Simulation summary

Formula & Symmetry & Theory & Magnetic moment [μB per atom] \\
\hline
orthorhombic As2 Ga1 Tl1 & Pmn2$_1$ & r2SCAN+rVV10 & 0.0 \\